At the r2SCAN+rVV10 level, Ge8Te7Se (space group R3m, No. 160) shows a conventional cell volume (hexagonal axes) of 1285 Å³ and a number of formula units Z of 3.
According to GGA-PBE, Ga3BAs4 (space group P-43m, No. 215) has a conventional cell volume (Z = 1) of 169.2 Å³ and a volume per atom of 21.15 Å³.
At the GGA-PBEsol level, GeSc2S4 (space group I-4m2, No. 119) shows a conventional cell volume of 278.1 Å³ and a number of atoms in the cell of 14.
At the GGA-PBEsol level, CoZrHfSi2 (space group I-4m2, No. 119) shows a conventional cell volume of 161.9 Å³ and a number of atoms in the cell of 10.